crystal & symmetry & theory & result \\
\hline
CoTi(SO4)3 & No. 9 & r2SCAN+U shifted to the HSE06 gap & refractive index at long wavelengths 1.77; electronic permittivity 3.12; refractive index at 589 nm 1.83; birefringence at long wavelengths 0.012; birefringence at 589 nm 0.017; Abbe number 14 \\
Rb2PdI3Br & No. 38 & r2SCAN+rVV10 shifted to the HSE06 gap & refractive index at long wavelengths 1.94; electronic permittivity 3.75; refractive index at 589 nm 2.07; birefringence at long wavelengths 0.347; birefringence at 589 nm 0.500; onset of direct absorption at 1 per μm 2.74 eV \\
Na3HoCl6 & P21/c & r2SCAN+rVV10 shifted to the HSE06 gap & refractive index at long wavelengths 1.68; electronic permittivity 2.81; refractive index at 589 nm 1.70; birefringence at long wavelengths 0.007; birefringence at 589 nm 0.008; Abbe number 44 \\
La5InSe8 (lanthanum indium selenide) & No. 82 & r2SCAN+rVV10 shifted to the HSE06 gap & refractive index at long wavelengths 3.00; electronic permittivity 9.00; refractive index at 589 nm 3.32; birefringence at long wavelengths 0.052; birefringence at 589 nm 0.013; onset of direct absorption at 1 per μm 1.85 eV \\
DyHo2YN4 (dysprosium holmium yttrium nitride) & No. 10 & r2SCAN shifted to the HSE06 gap & refractive index at long wavelengths 3.02; electronic permittivity 9.15; refractive index at 589 nm 2.95; birefringence at long wavelengths 0.002; birefringence at 589 nm 0.003; onset of direct absorption at 1 per μm 1.28 eV \\
LiBa2GaSe4 & P21/m & r2SCAN+rVV10 shifted to the HSE06 gap & refractive index at long wavelengths 2.31; electronic permittivity 5.35; refractive index at 589 nm 2.44; birefringence at long wavelengths 0.046; birefringence at 589 nm 0.038; Abbe number 13 \\
NdBiI6 (neodymium bismuth iodide) & No. 5 & r2SCAN+rVV10 shifted to the HSE06 gap & refractive index at long wavelengths 2.31; electronic permittivity 5.33; refractive index at 589 nm 2.48; birefringence at long wavelengths 0.035; birefringence at 589 nm 0.049; Abbe number 10 \\
BaAl2Cl8 & P2/c & r2SCAN+rVV10 shifted to the HSE06 gap & refractive index at long wavelengths 1.64; electronic permittivity 2.69; refractive index at 589 nm 1.66; birefringence at long wavelengths 0.004; birefringence at 589 nm 0.005; Abbe number 50 \\